Calculated properties

BrF3In4 (P1) / r2SCAN+rVV10 / magnetic moment 0.0 μB/atom
Cl6GaPuRb2 (P21/c) / r2SCAN+U / magnetic moment 0.5 μB/atom
Cs2F6NiS (I4/mmm) / r2SCAN+U / magnetic moment 0.0 μB/atom
B2Mn4NiSi (I4/mcm) / r²SCAN / magnetic moment 1.4 μB/atom
CuLaP (P-6m2) / r²SCAN / magnetic moment 0.2 μB/atom
PuSe8Tl4Y3 (R-3m) / r2SCAN+rVV10 / magnetic moment 0.0 μB/atom
LiSi2Y2 (P4/mbm) / r²SCAN / magnetic moment 0.1 μB/atom
ordered Ta0.5Nb0.5RuCoAl (P-4m2), 2 + 2 superlattice / LDA+SOC / magnetic moment 0.2 μB/atom
KO8S2V (C2/m) / mBEEF / magnetic moment 0.2 μB/atom
BiHfMoTa (I4/mmm) / GGA-PBEsol / magnetic moment 0.0 μB/atom
Np2Ru3Si (R-3m) / r²SCAN / magnetic moment 1.0 μB/atom
quadruple perovskite Cu3Fe4NdO12 / r2SCAN+U+rVV10 (remark: 4f moments left out) / magnetic moment 0.0 μB/atom
HfMoV2 (Immm) / r²SCAN / magnetic moment 0.0 μB/atom
Ti4WO11 (C2/m) / HSE / magnetic moment 0.0 μB/atom
AsI7Sc6Te7 (P321) / r2SCAN+D4 / magnetic moment 0.0 μB/atom
Se4VZn2 (I-4) / r²SCAN / magnetic moment 0.1 μB/atom
CaCo2MgSi2 (P-3m1) / r²SCAN / magnetic moment 0.2 μB/atom
HgMn3S2Te2 (R3m), on the lattice of HgZn3S2Te2 / r²SCAN / magnetic moment 1.9 μB/atom
Ru3V (R-3m) / r²SCAN (remark: the magnetic order is undecided) / magnetic moment 0.2 μB/atom
Tl2Cu(CO3)2 (P21/c) / r2SCAN+U / magnetic moment 0.0 μB/atom
LaNiO3 (R-3c) / LDA / magnetic moment 0.0 μB/atom
Nb4O12V (P1) / r2SCAN+U (remark: the magnetic order is undecided) / magnetic moment 0.1 μB/atom
FeMn2Pt (P4/mmm) / PBEsol+SOC (remark: doubtful) / magnetic moment 0.4 μB/atom
Hf3VRh4 (I4/mmm) / GGA-PBEsol (remark: doubtful) / magnetic moment 0.3 μB/atom